r2SCAN meta-GGA run on LiIrH₈ (P4₂/n) finished: magnetic moment = 0.00 μB per formula unit
r2SCAN meta-GGA run on Sc₄BBi₂ (P3̄m1) finished: magnetic moment = 0.00 μB per formula unit
RPBE run on FeNiB₂ (Amm2) (remark: other calculations of this phase find no net moment) finished: magnetic moment = 1.15 μB per formula unit
r2SCAN meta-GGA run on Cr2BeB6 (P6/mmm) finished: magnetic moment = 3.76 μB per formula unit
r²SCAN+rVV10 run on AgCdF6 (P-1) finished: magnetic moment = 0.00 μB per formula unit
r²SCAN+U+rVV10 run on V₃Cl₅F (P1̄) finished: magnetic moment = 0.00 μB per formula unit
r2SCAN meta-GGA run on CsNi(SeH)Se (P2₁/m) finished: magnetic moment = 0.00 μB per formula unit
r²SCAN+U run on Mn₂Cr₃O₁₀ (P4₂/mnm) (remark: the magnetic order is undecided) finished: magnetic moment = 0.00 μB per formula unit
r²SCAN+rVV10 run on CaMnC (P4/nmm) finished: magnetic moment = 0.00 μB per formula unit
r2SCAN meta-GGA run on Ba₂PdCrO₆ (P3̄m1) finished: magnetic moment = 2.0 μB per formula unit
r2SCAN meta-GGA run on Cs₃Sc₈Th₃Se₁₆ (R3̄m) finished: magnetic moment = 0.00 μB per formula unit
r2SCAN meta-GGA run on SrNdMgTaO₆ (Pc) (remark: 4f moments left out) finished: magnetic moment = 0.00 μB per formula unit
r2SCAN meta-GGA run on CeFeAl3Si (P21/m) finished: magnetic moment = 0.00 μB per formula unit
LDA+U run on TmPtP (P6̄m2) (remark: other calculations of this phase find no net moment) finished: magnetic moment = 1.31 μB per formula unit
DFT-LDA run on Fe2Co2PdNi (Cm) (remark: another spin order may be lower) finished: magnetic moment = 9.37 μB per formula unit
r²SCAN+rVV10 run on MgCdTeSe (R3m) finished: magnetic moment = 0.00 μB per formula unit